Formula; Space group; System; Method; Remark; Result; observed
Ba2Pd5Si4 (barium palladium silicide); Cmce; -; r2SCAN meta-GGA; -; "absorption of a small sphere in water (400 to 700 nm) 22 μm²/μm³; absorption of a small sphere in water (700 to 1350 nm) 7.2 μm²/μm³"; -
Na3OsBr8 (sodium osmium bromide); C222; Os-189 Moessbauer spectrometry; r2SCAN+rVV10; -; isomer shift against a source of ¹⁸⁹Ir (Os) 0.49 mm/s; -
Nb-Rh-Sn compound NbRhSn; F-43m; -; r2SCAN meta-GGA; -; "density 8.91 g/cm³; energy above competing phases -171 meV/atom; cohesive energy 5.62 eV/atom"; density 9.06 g/cm³ (AgAsMg type, powder, X-ray density)
Y-Ir-Cu compound Y8IrCu2; C2/m; -; r2SCAN meta-GGA; -; "states at the Fermi level per eV per atom of its element (Y 4d) 0.69; states at the Fermi level per eV per atom of its element (Ir 5d) 0.17; states at the Fermi level per eV per atom of its element (Cu 3d) 0.065"; -
BaAlSiH(11-20) surface; P3m1; outermost layer BaAlSiH, subsurface BaAlSiH; r2SCAN meta-GGA; -; surface energy 0.87 J/m²; -
non-crystalline hafnium aluminum titanium oxide (Al/(Hf+Al+Ti) = 0.12, Ti/(Hf+Al+Ti) = 0.11); -; -; r2SCAN+rVV10; "a learned potential made the glass; this method failed its lab check; its conductivities tend to be low"; "Allen-Feldman thermal conductivity (100 K) 0.395 W/(m K); Allen-Feldman thermal conductivity (150 K) 0.558 W/(m K); Allen-Feldman thermal conductivity (200 K) 0.686 W/(m K); Allen-Feldman thermal conductivity (250 K) 0.781 W/(m K); Allen-Feldman thermal conductivity (400 K) 0.939 W/(m K); Allen-Feldman thermal conductivity (500 K) 0.989 W/(m K)"; -
Sr(NH2)2; I41/amd; electrons; r2SCAN with spin–orbit coupling; -; "Seebeck coefficient at 300 K (doping 1e+18 per cm³) -396 μV/K; Seebeck coefficient at 300 K (doping 1e+19 per cm³) -206 μV/K; Seebeck coefficient at 300 K (doping 1e+20 per cm³) -65 μV/K"; -
Mg-Hf-Cu compound MgHf2Cu6; P6/mmm; -; r2SCAN meta-GGA; -; resistivity times mean free path along worst axis 14.6 ×10⁻¹⁶ Ω m²; -
KTaP2O6(P2O7); P212121; -; r2SCAN meta-GGA; -; "nearest neighbours (P–O) 1.46 Å; nearest neighbours (Ta–O) 1.92 Å; nearest neighbours (K–O) 2.62 Å"; -
CuAu3Ga2; Pmmn; -; r2SCAN meta-GGA; -; "width of hyperbolic range 0.00 eV; mean interband ε2 from 800 to 2500 nm 54"; -
Hf-Pt-Zn compound Hf3Pt4Zn2; C2/m; -; r2SCAN meta-GGA; -; states at the Fermi level 0.50 per eV per atom; -
ScIrGe (scandium iridium germanide); Pnma; -; r2SCAN with spin–orbit coupling; The undoped crystal's own electrons and holes change the coefficient by 10 μV/K or more up to 10²¹ per cm³ at 300 K, up to 10²¹ at 600 K and up to 10²¹ at 900 K, and the second set's often at heavier doping and lower temperature too. Those values, of which some even have their sign reversed, hang on the overlap, and on giving electrons and holes the same relaxation time. HSE06 gives these bands no gap; "undoped conductivity over relaxation time (c, 300 K) 74 ×10¹⁸ per Ω m s; undoped conductivity over relaxation time (c, 600 K) 75 ×10¹⁸ per Ω m s; undoped conductivity over relaxation time (c, 900 K) 78 ×10¹⁸ per Ω m s"; -